DFT results

Crystal  Space group  Theory  Result
In4SiO8  C2/m  DFT (PBEsol)  conventional cell volume 337.2 Å³; number of atoms in the cell 26
monoclinic CsCN₃O₆  P2₁/c, No. 14  DFT (r2SCAN)  volume of the unit cell (Z = 4) 644.2 Å³